First-principles data

When Hf6CuSn2 [P-62m] (partner: sapphire(0001), face: (0 0 1)) is calculated with r²SCAN, the W_adh with a sapphire (0001) substrate from r²SCAN is 2.92 J m⁻².

We ran r²SCAN on Rh7Ir5 [Cmmm] and found that its W_adh with a sapphire (0001) substrate from r²SCAN is 1.41 J m⁻², its r2SCAN interface energy with α-Al2O3(0001) is 2.86 J m⁻² and its wetting ratio on sapphire(0001) (r2SCAN) is 0.30.